DFT results

Ni2Au2CdGe in P-6m2
functional: r2SCAN+rVV10
near-Fermi-level density of states (DOS, window half-width ≈ 0.2 eV): 0.581 states/eV per atom

RhO$_2$ in P4$_2$/mnm, #136, on the lattice of IrO2
functional: DFT-LDA
near-Fermi-level density of states (DOS, window half-width ≈ 0.2 eV): 0.608 states/eV per atom